Within r2SCAN+rVV10, orthorhombic KHg(CN)2I in Cmcm is found to have an electric field gradient Vzz at K of 1.42 ×10²¹ V/m², an asymmetry parameter η of the K EFG tensor of 0.92, a magnitude of the K quadrupole coupling constant of 2.06 MHz, a highest-frequency K NQR line of 1.17 MHz and an asymmetry parameter η of the C EFG tensor of 0.03.
Within r2SCAN, monoclinic CoRuS4 (cobalt ruthenium sulfide) in P2_1/c is found to have an electric field gradient Vzz at Co of -2.92 ×10²¹ V/m², an asymmetry parameter η of the Co EFG tensor of 0.47, a magnitude of the Co quadrupole coupling constant of 29.7 MHz, a highest-frequency Co NQR line of 6.21 MHz, an electric field gradient Vzz at Ru of -3.31 ×10²¹ V/m² and an asymmetry parameter η of the Ru EFG tensor of 0.62.
cubic Fr2TlGaF6 (francium thallium gallium fluoride) in Fm-3m was studied in r2SCAN, where its electric field gradient Vzz at Fr equals 0.00 ×10²¹ V/m², its electric field gradient Vzz at Tl equals 0.00 ×10²¹ V/m², its electric field gradient Vzz at Ga equals 0.00 ×10²¹ V/m², its electric field gradient Vzz at F equals 8.99 ×10²¹ V/m² and its asymmetry parameter η of the F EFG tensor equals 0.00.
Within r2SCAN+U+rVV10, monoclinic Mn(CO3)(SO4) in P2_1/m is found to have an electric field gradient Vzz at Mn of 4.37 ×10²¹ V/m², an asymmetry parameter η of the Mn EFG tensor of 0.41, a magnitude of the Mn quadrupole coupling constant of 34.9 MHz, a highest-frequency Mn NQR line of 10.2 MHz, an electric field gradient Vzz at C of -2.26 ×10²¹ V/m² and an asymmetry parameter η of the C EFG tensor of 0.96.
Within r2SCAN+U, Mg30NiMnO32 in P4/mmm is found to have an electric field gradient Vzz at Ni of -3.00 ×10²¹ V/m², an asymmetry parameter η of the Ni EFG tensor of 0.00, a magnitude of the Ni quadrupole coupling constant of 11.8 MHz, a highest-frequency Ni NQR line of 5.88 MHz, an electric field gradient Vzz at Mn of 0.56 ×10²¹ V/m² and an asymmetry parameter η of the Mn EFG tensor of 0.00.
LaNi4As3 in P4/mmm was studied in r2SCAN, where its electric field gradient Vzz at La equals 1.26 ×10²¹ V/m², its asymmetry parameter η of the La EFG tensor equals 0.00, its magnitude of the La quadrupole coupling constant equals 6.29 MHz, its highest-frequency La NQR line equals 1.35 MHz, its electric field gradient Vzz at Ni equals -1.58 ×10²¹ V/m² and its asymmetry parameter η of the Ni EFG tensor equals 0.24.
Within r2SCAN+rVV10, monoclinic Nb2SiTe4 in P2/m is found to have an electric field gradient Vzz at Nb of -8.28 ×10²¹ V/m², an asymmetry parameter η of the Nb EFG tensor of 0.23, a magnitude of the Nb quadrupole coupling constant of 64.1 MHz, a highest-frequency Nb NQR line of 10.6 MHz, an electric field gradient Vzz at Si of -7.50 ×10²¹ V/m² and an asymmetry parameter η of the Si EFG tensor of 0.67.
Within r2SCAN, orthorhombic Nb-Sn-Bi compound NbSnBi in Fddd is found to have an electric field gradient Vzz at Nb of -6.99 ×10²¹ V/m², an asymmetry parameter η of the Nb EFG tensor of 0.86, a magnitude of the Nb quadrupole coupling constant of 54.1 MHz, a highest-frequency Nb NQR line of 8.45 MHz, an electric field gradient Vzz at Sn of -26.8 ×10²¹ V/m² and an asymmetry parameter η of the Sn EFG tensor of 0.47.